Computed values

Crystal & Space group & Theory & Result \\
\hline
tetragonal Zr-Co-Pt compound ZrCoPt₂ & P4/mmm & r2SCAN with spin–orbit coupling & orbital contribution to the Co magnetic moment with spins oriented along the c axis 0.047 μ_B; orbital magnetic moment of zirconium with spins along the a axis 0.001 μ_B \\
Al(111)/LiF(001) interface & - & r2SCAN+rVV10 & interlayer distance at the interface 2.39 Å \\